DFT results

At the r²SCAN level, Ir3Ta on amorphous HfO2 (remark: a learned potential made the glass; this method failed a lab check: effective work function on HfO₂) shows an effective work function of 4.39 eV. According to r²SCAN, Hf2MoCo in #123 has an avg. Bader vol. (Hf) of 14.5 Å^3, an avg. Bader vol. (Mo) of 21.0 Å^3 and an avg. Bader vol. (Co) of 18.1 Å^3. According to r²SCAN, Li2LaTcN4 in #31 has an atomic volume of 12.9 Å³ per atom. At the r2SCAN with HSE06 band edges level, a largely disordered Zr3Tc/Al2O3 stack, interfacial oxygen 7 nm⁻² (remark: a learned potential made the glass; doubtful) shows a barrier height ΦBp of 5.251 eV.